PET-MAD-S 1.6 (machine-learned potential) predicts that Ga4PAs2Sb [Pmm2] has a volume of the conventional unit cell of 188.1 Å³ and a number of atoms in the cell of 8.

BEEF-vdW predicts that ZrMoTiTe6 [R3] has a conventional cell volume (hexagonal axes) of 787.6 Å³ and a number of atoms in the cell of 27.